Computed values

Crystal & Symmetry & Theory & Calculated minimum direct band gap [eV] \\
\hline
BaIn$_{2}$SnO$_{6}$ & R3, #146 & DFT-HSE06 & 2.798 \\